Computed values

[r2SCAN] Cs1 Fe2 Sb2 [Cmcm]: total magnetic moment = 0.00 μB/formula unit
[r2SCAN] HfIrPd2 [P4/mmm]: total magnetic moment = 0.00 μB/formula unit